BiSbCl₂ (C2/m) was studied in r2SCAN+D4, where its volume of the unit cell equals 500.8 Å³, its number of atoms in the cell equals 16 and its volume per atom equals 31.30 Å³.